{"formula": "TaNi4Cu", "sg": "F-43m, no. 216", "xc": "r2SCAN", "density of states within about 0.2 eV of the Fermi level [states/eV per atom]": 0.647, "Drude plasma energy (mean over directions) [eV]": 3.069, "resistivity times mean free path, ρλ (mean over directions) [10⁻¹⁶ Ω m²]": 14.46}
{"formula": "ordered Si2.5Ge0.5C2", "sg": "Imm2, no. 44", "case": "+2% uniaxial deformation along [100], cell otherwise fixed", "xc": "PBEsol", "density of states within about 0.2 eV of the Fermi level [states/eV per atom]": 0.096, "energy relative to the unstrained cell [meV/atom]": 3.224, "uniaxial stress, positive in tension [GPa]": 3.639}
{"formula": "VPd2Au", "sg": "P4/mmm, no. 123", "case": "+1.5% uniaxial deformation along [100], cell otherwise fixed", "xc": "LDA", "density of states within about 0.2 eV of the Fermi level [states/eV per atom]": 0.887, "mean Fermi velocity [10⁵ m/s]": 4.096}
{"formula": "AgNiS2", "sg": "P6_3/mmc, no. 194", "case": "biaxially strained by +1.5% in the (0001) plane", "xc": "r2SCAN", "density of states within about 0.2 eV of the Fermi level [states/eV per atom]": 0.686, "energy relative to the unstrained cell [meV/atom]": 3.339, "mean in-plane stress, positive in tension [GPa]": 2.101}
{"formula": "Au2Pb5", "sg": "R-3m", "xc": "r2SCAN-L", "density of states within about 0.2 eV of the Fermi level [states/eV per atom]": 0.542}
{"formula": "Ca3Au9Sn2", "sg": "C2/m, no. 12", "case": "(001) slab, film thickness 13.4 Å", "xc": "r2SCAN", "remark": "doubtful", "density of states within about 0.2 eV of the Fermi level [states/eV per atom]": 0.361}
{"formula": "Co3Cu", "sg": "I4/mmm, no. 139", "xc": "r2SCAN+SOC", "density of states within about 0.2 eV of the Fermi level [states/eV per atom]": 0.875, "largest spin moment on one atom [μB]": 1.973, "largest orbital moment on one atom, in size [μB]": 0.082}
{"formula": "PdCu2Sn4", "sg": "C2/m, no. 12", "xc": "vdW-DF-cx", "density of states within about 0.2 eV of the Fermi level [states/eV per atom]": 0.349}
{"formula": "TiMoSi", "sg": "Fmmm, no. 69", "case": "constrained to the ZrMoSi lattice", "xc": "r2SCAN", "density of states within about 0.2 eV of the Fermi level [states/eV per atom]": 0.934, "Drude plasma energy (mean over directions) [eV]": 3.484, "resistivity times mean free path, ρλ (mean over directions) [10⁻¹⁶ Ω m²]": 12.70}
{"formula": "rock-salt indium(III) antimonide", "sg": "Fm-3m, no. 225", "case": "under 1 GPa", "xc": "rSCAN", "density of states within about 0.2 eV of the Fermi level [states/eV per atom]": 0.595, "mean Fermi velocity [10⁵ m/s]": 9.930}
{"formula": "VFeSb", "sg": "P63/mmc", "case": "-1.5% uniaxial strain along [1-100]", "xc": "WC", "density of states within about 0.2 eV of the Fermi level [states/eV per atom]": 1.425}
{"formula": "Sc4HfN5", "sg": "Immm", "case": "(010) surface, 8.9 Å film", "xc": "r2SCAN+SOC", "density of states within about 0.2 eV of the Fermi level [states/eV per atom]": 0.143}
{"formula": "MgPdGa", "sg": "P-62m, no. 189", "case": "(10-10) slab, film thickness 8.5 Å", "xc": "SOGGA", "density of states within about 0.2 eV of the Fermi level [states/eV per atom]": 0.398}
{"formula": "AuCu6Ge", "sg": "P-6m2", "xc": "HSE06", "density of states within about 0.2 eV of the Fermi level [states/eV per atom]": 0.243}
{"formula": "Nb5Pb", "sg": "Cmmm, no. 65", "xc": "HSE06", "density of states within about 0.2 eV of the Fermi level [states/eV per atom]": 0.623, "shear modulus (Hill average) [GPa]": 59.57, "Young's modulus (Hill average) [GPa]": 160.1, "Poisson's ratio (Hill average)": 0.344, "longitudinal speed of sound in a polycrystal [km/s]": 5.013, "transverse speed of sound in a polycrystal [km/s]": 2.444}
{"formula": "Ga3PSb2", "sg": "P3m1, no. 156", "case": "under 1 GPa", "xc": "r2SCAN", "density of states within about 0.2 eV of the Fermi level [states/eV per atom]": 0.028}